Within r2SCAN, CsTi₃O(PO₄)(P₂O₇)₂ in Cm, #8 is found to have an elastic constant (C46) of 5.3 GPa.

GdYO₃ in Pnma, #62 was studied in r2SCAN, where its energy above hull equals 132 meV/atom, its cohesive energy equals 7.00 eV/atom and its density equals 6.69 g/cm³.

TlFeBr₄ in Pnna, #52 was studied in r2SCAN+U+rVV10, where its sizes of spin moments (with spin-orbit coupling, Fe) equals 3.88 μB.

TaRhGa in Pnma, #62 was studied in PBEsol, where its lowest optical phonon at the zone centre (negative if imaginary) equals 54.76 cm⁻¹.

Within r2SCAN+rVV10 with HSE06 band edges, the point defect Nb_{Mo} in WMoS₄ in Amm2, #38 (growth conditions giving the lowest defect formation energy) is found to have a formation energy with Fermi level in mid gap of -0.39 eV.

Within r2SCAN, HfNi₄Pt in F-43m, #216 is found to have a mean energy of a set of vacancies of 1.73 eV.

ScNi₆Ge₄ in P-6m2, #187 was studied in r2SCAN, where its formation energy equals -0.44 eV/atom.

SrHfSb₂ in R-3m, #166 was studied in r2SCAN+rVV10, where its mean Bader charge (Sr) equals 1.37 e, its mean Bader charge (Hf) equals 1.65 e and its mean Bader charge (Sb) equals -1.51 e.

antiperovskite Co₃InN was studied in r2SCAN, where its bulk modulus equals 214 GPa.

LaAg₃Cl₆ in R-3, #148 was studied in r2SCAN+rVV10, where its nearest neighbours (Ag–Cl) equals 2.66 Å and its nearest neighbours (La–Cl) equals 2.79 Å.

Within GLLB-SC, N in P63/mmc (remark: doubtful: the differences between the cells may be largely numerical noise or rounding) is found to have an electron effective mass of 2.36 m_e.

Within r2SCAN+rVV10 with HSE06 band edges, the point defect N_{S} in K₃PaSn₂S₆ in C2/m, #12 (Wyckoff 4i, x = 0.26, y = 0, z = 0.71, growth conditions giving the defect its lowest formation energy) is found to have a formation energy with Fermi level in mid gap of 1.49 eV.